crystal & space group & method & k$_{film}$(193 nm) & real part of the film's complex refractive index at 193 nm \\
\hline
La2Mn3IrSi4 & P-4m2 & r2SCAN, with independent particles & 2.19 & 1.86 \\
hexagonal Ta$_4$GeC$_3$ & P6$_3$/mmc & r2SCAN+rVV10, with independent particles & 2.11 & 2.11 \\